DFT results

- RhF3 in R-3c, F_i defect: r²SCAN with HSE06 band edges relaxation energy (hole capture at charge -1) 0.50 eV, emission width at 300 K (hole capture at charge -1) 0.39 eV
- CuBSe2 in Pna21, Se_i defect: r²SCAN with HSE06 band edges relaxation energy (hole capture at charge -2) 0.13 eV, mean phonon energy (hole capture at charge -2) 32 meV